Calculated properties

| formula | space group | method | result |
|---|---|---|---|
| La2Fe2Ga | Immm | DFT-r2SCAN | resistivity times mean free path along worst axis 41.1 ×10⁻¹⁶ Ω m² |
| YWGe3 | P63/mmc | DFT-r2SCAN | resistivity times mean free path along worst axis 50.9 ×10⁻¹⁶ Ω m² |
| ScRh₂Ga₃ | #63 | DFT-r2SCAN | resistivity times mean free path along worst axis 21.9 ×10⁻¹⁶ Ω m² |
| CaNiSiN | #129 | DFT-r2SCAN | resistivity times mean free path along worst axis 37.0 ×10⁻¹⁶ Ω m² |
| BaPd₂Ga₂Al | #63 | DFT-r2SCAN | resistivity times mean free path along worst axis 23.4 ×10⁻¹⁶ Ω m² |
| Zr₃Zn₂Al | #65 | DFT-r2SCAN | resistivity times mean free path along worst axis 32.6 ×10⁻¹⁶ Ω m² |
| Sc₆Zn₃Ga | #11 | DFT-r2SCAN | resistivity times mean free path along worst axis 36.4 ×10⁻¹⁶ Ω m² |
| Ni₅Ti(PO₄)₆ | #146 | r2SCAN+U | resistivity times mean free path along worst axis 134 ×10⁻¹⁶ Ω m²; spin polarisation of current -100 % |
| Sr2Ni2Zn15 | R-3m | DFT-r2SCAN | resistivity times mean free path along worst axis 23.0 ×10⁻¹⁶ Ω m² |
| Pd₄Au₅ | #71 | DFT-r2SCAN | resistivity times mean free path along worst axis 13.0 ×10⁻¹⁶ Ω m² |
| Sc₂ZrAl₅ | #139 | DFT-r2SCAN | resistivity times mean free path along worst axis 31.7 ×10⁻¹⁶ Ω m²; spin polarisation of current -8 % |
| Cs3KMn2Br9 | P-3m1 | r2SCAN+U+rVV10 | resistivity times mean free path along worst axis 573 ×10⁻¹⁶ Ω m²; spin polarisation of current 100 % |
| Ta₁₂V | #166 | DFT-r2SCAN | resistivity times mean free path along worst axis 21.4 ×10⁻¹⁶ Ω m² |
| MgPt₂ | #62 | DFT-r2SCAN | resistivity times mean free path along worst axis 21.4 ×10⁻¹⁶ Ω m² |
| Ca₂Cu₃AgSn₄ | #115 | DFT-r2SCAN | resistivity times mean free path along worst axis 16.7 ×10⁻¹⁶ Ω m² |
| SrMgCuGa₂ | #44 | DFT-r2SCAN | resistivity times mean free path along worst axis 14.7 ×10⁻¹⁶ Ω m² |
| Pd₂AgZn₂ | #127 | DFT-r2SCAN | resistivity times mean free path along worst axis 12.7 ×10⁻¹⁶ Ω m² |
| YScAu₂Ga₂ | #164 | DFT-r2SCAN | resistivity times mean free path along worst axis 19.1 ×10⁻¹⁶ Ω m² |
| TiZnSn | #38 | DFT-r2SCAN | resistivity times mean free path along worst axis 29.9 ×10⁻¹⁶ Ω m² |
| Ag2Au8Zn3 | Cmmm | DFT-r2SCAN | resistivity times mean free path along worst axis 17.9 ×10⁻¹⁶ Ω m² |
| Y2Pd3Al5 | Cmc21 | DFT-r2SCAN | resistivity times mean free path along worst axis 78.2 ×10⁻¹⁶ Ω m² |
| Mg₄PtZn₃ | #123 | DFT-r2SCAN | resistivity times mean free path along worst axis 11.7 ×10⁻¹⁶ Ω m² |
| V₄AuInC₂ | #187 | DFT-r2SCAN | resistivity times mean free path along worst axis 22.9 ×10⁻¹⁶ Ω m² |
| LaIrBN | #129 | DFT-r2SCAN | resistivity times mean free path along worst axis 31.8 ×10⁻¹⁶ Ω m² |
| Y₂In₃Sn | #25 | DFT-r2SCAN | resistivity times mean free path along worst axis 34.6 ×10⁻¹⁶ Ω m² |
| CaAs₂ | #62 | DFT-r2SCAN | resistivity times mean free path along worst axis 647 ×10⁻¹⁶ Ω m² |